| Formula | Symmetry | Theory | Elastic constant (C11) [GPa] | Elastic constant (C12) [GPa] | Elastic constant (C13) [GPa] | Elastic constant (C22) [GPa] | Elastic constant (C23) [GPa] | Elastic constant (C33) [GPa] |
|---|---|---|---|---|---|---|---|---|
| monoclinic SrLa₂Ni₄Ga₂ | C2/m | DFT (r2SCAN) | 102 | 54.5 | 55.6 | 137 | 63.6 | 120 |